Calculations on amorphous SiO2/largely crystalline HfO2 with an oxide layer of 50% Be and 50% Ge with r²SCAN with HSE06's opening (remark: a learned potential made the glass) yield a calculated slab gap of 4.933 eV.